Computed values

GAM run on InGaAl4As6 in #8 finished: volume of the conventional unit cell = 604.1 Å³, number of atoms in the cell = 24
DFT (r2SCAN) run on Fr5HF4 in I4/m finished: volume of the conventional unit cell = 599.9 Å³, number of formula units Z = 2
DFT (r2SCAN) run on zinc germanium nitride in #166 finished: volume of the conventional unit cell (hexagonal axes) = 160.9 Å³, number of formula units Z = 3
DFT (r2SCAN) run on W2ReSi2 in #127 finished: volume of the conventional unit cell = 140.3 Å³, number of atoms in the cell = 10
DFT (r2SCAN) run on Ba2BiTaO6 in #14 finished: volume of the conventional unit cell (20 atoms) = 314.8 Å³
hybrid DFT (HSE06) run on Cs3K2AuBi2 in #166 finished: volume of the conventional unit cell (hexagonal axes) = 1058 Å³, number of formula units Z = 3
rVV10+U run on alpha-uranium(VI) oxide in #164 finished: volume of the conventional unit cell (4 atoms) = 53.73 Å³
DFT (PBEsol) run on gallium orthophosphate in #82 finished: volume of the conventional unit cell = 168.6 Å³, number of formula units Z = 2
DFT (r2SCAN) run on Li2Eu2BiSb in #11 finished: volume of the conventional unit cell = 322.2 Å³, number of atoms in the cell = 12
r2SCAN+rVV10 run on TiPTe in #71 finished: volume of the conventional unit cell = 224.5 Å³, number of atoms in the cell = 12
DFT (r2SCAN) run on InAsS3 in #71 finished: volume of the conventional unit cell = 521.7 Å³, number of formula units Z = 4
PET-MAD-S 1.6 (machine-learned potential) run on copper indium sulfide in #160 finished: volume of the conventional unit cell (hexagonal axes) = 234.6 Å³, number of formula units Z = 3, volume per atom = 19.55 Å³
hybrid DFT (HSE06) run on BeZn2P2 in #122 finished: volume of the conventional unit cell = 336.6 Å³, number of formula units Z = 4
EAM (force field) run on TiMo3 in #166 finished: volume of the conventional unit cell (hexagonal axes, Z = 3) = 192.1 Å³, volume per atom = 16.01 Å³
TM run on Sc2S2Te in #71 finished: volume of the conventional unit cell (10 atoms) = 246.0 Å³
DFT-LDA run on CaFeC in #129 finished: volume of the conventional unit cell (6 atoms) = 91.90 Å³
r2SCAN+D3(BJ)-ATM run on C6H18BGaO in #14 (remark: doubtful: the cell isn't fully relaxed) finished: volume of the conventional unit cell (108 atoms) = 921.2 Å³
r2SCAN+U run on Mo4O11 in #7 finished: volume of the conventional unit cell = 922.2 Å³, number of atoms in the cell = 60, volume per atom = 15.37 Å³
DFT (PBE) run on L10 titanium aluminide finished: volume of the conventional unit cell (Z = 1) = 32.44 Å³
AM05 run on TiTa5Al2 in P-4m2 finished: volume of the conventional unit cell = 135.1 Å³, number of atoms in the cell = 8, volume per atom = 16.89 Å³
DFT (r2SCAN) run on strontium carbonate in #160 finished: volume of the conventional unit cell (hexagonal axes) = 192.4 Å³, number of atoms in the cell = 15
DFT (r2SCAN) run on Cs2LiTlF6 in R-3m finished: volume of the conventional unit cell (hexagonal axes, 60 atoms) = 1048 Å³, volume per atom = 17.47 Å³
DFT (PBEsol) run on MgAgIn in #216 finished: volume of the conventional unit cell (12 atoms) = 269.0 Å³
DFT (r2SCAN) run on Sr2AlNbO6 in P4/mmm finished: volume of the conventional unit cell = 120.4 Å³, number of atoms in the cell = 10, volume per atom = 12.04 Å³
PET-OMAD-S (machine-learned potential) run on Li2AgCd in F-43m finished: volume of the conventional unit cell = 270.9 Å³, number of formula units Z = 4
DFT (r2SCAN) run on LiNbIrIn in #216 finished: volume of the conventional unit cell (16 atoms) = 253.8 Å³
r2SCAN+rVV10 run on Nb4FeSi in #124 finished: volume of the conventional unit cell (12 atoms) = 192.7 Å³, volume per atom = 16.06 Å³
DFT (r2SCAN) run on MgZnW2O6 in #146 finished: volume of the conventional unit cell (hexagonal axes) = 317.4 Å³, number of formula units Z = 3, volume per atom = 10.58 Å³
DFT (r2SCAN) run on AsSeS in #152 finished: volume of the conventional unit cell = 541.6 Å³, number of formula units Z = 6, volume per atom = 30.09 Å³
DFT (PBEsol) run on h-magnesia in #194 finished: volume of the conventional unit cell (Z = 2) = 44.23 Å³, volume per atom = 11.06 Å³
bond-order (force field) run on ZnTe in P6422 (remark: doubtful: it relaxed to a cell whose proportions differ from the given one's by over 8%) finished: volume of the conventional unit cell (6 atoms) = 147.8 Å³
DFT (r2SCAN) run on Sn5Ge2Si3 in #160 finished: volume of the conventional unit cell (hexagonal axes, 30 atoms) = 838.2 Å³